Computed values

PBE+D3 run on L12 TiRh₃ finished: unit cell volume (Z = 1) = 55.16 Å³, volume per atom = 13.79 Å³
PBE+D3(BJ) run on As₄S₃Se₃ [Cm] finished: cell volume = 433.4 Å³, number of formula units Z = 2
r2SCAN+U run on Fe₂(SeO₃)₂(SeO₄) [C2/c] finished: conventional cell volume (60 atoms) = 868.8 Å³
r2SCAN run on VPd₅ [P4/mmm] finished: conventional cell volume (12 atoms) = 175.9 Å³